Computed values

ZrV2O7 in #166 / r2SCAN meta-GGA / ε∞ 3.54 / wavenumber of the softest optical phonon -25 cm-1 / highest optical phonon frequency for q → 0 including the nonanalytic term 1025 cm-1 / maximum principal refractive index n_max 1.90 / largest principal value of Z*(Zr) 8.20 e
SrP5 in #11 / r2SCAN meta-GGA / volume per atom 22.7 Å3/atom
WTeO5 in #4 / r2SCAN meta-GGA / volume per atom 15.6 Å3/atom
IrPd3 in #164, (10-10)-oriented surface, 9.4 Å thick film / rVV10 / work function Φ 5.50 eV
ordered Mg0.125Cd0.875O in #156 / r2SCAN, at 0 K, by one route / spontaneous polarization 63.5 μC cm⁻²
CsSrAs in #129 / HSE06 hybrid DFT / magnetic moment 0.00 μB/atom
GeSi7 in P-43m, -1.5% biaxial strain in the (001) plane / Tersoff (force field) / min. optical phonon freq. at Γ (imag. as negative) 198.4 cm-1
HfSnSe2Te2 in Pm, sheet, 2 layers / PBE+D3(BJ) / energy of cleavage 0.37 J m-2
Li2PbSnTe4 in #82 / PET-OMAD-S (machine-learned potential) / ΔEf -0.42 eV per atom
MgTeO3 in #161 / r2SCAN+rVV10 / magnetic moment 0.00 μB/atom
Pd3Sb in #63 / DFT (PBEsol) / ρ 11.47 g/cm^3 / DOS at the Fermi level 0.57 per eV per atom
Hf2TiSb in #140 / r2SCAN, from the Fermi surface / direction-averaged plasma frequency 2.72 eV
Mg5ZnO6 in #157, point defect Ga_{Mg} (site 2 of 2), doped with 20% gallium / DFT (PBE) / a-axis length 5.757 Å / c-axis length 5.248 Å / mean dopant–neighbour distance over the 4 closest atoms 1.939 Å / lattice volume change on a per-atom basis 2.949 %
Mg2NiMnO4 in Cc / r2SCAN+U / ρ 4.86 g/cm^3 / formation energy with respect to competing phases 20 meV atom⁻¹
MgAl3SiAs5 in #20 / HSE06 hybrid DFT / calculated lowest direct bandgap 2.17 eV
PbTa2Te4 in #166 / r2SCAN+rVV10 / width of the hyperbolic energy window 0.20 eV / CIELAB chroma C*ab 5 / lightness in CIE L*a*b* colour space 68 / a* -5 / b* value -1 / smallest principal plasma frequency ħω_p 1.96 eV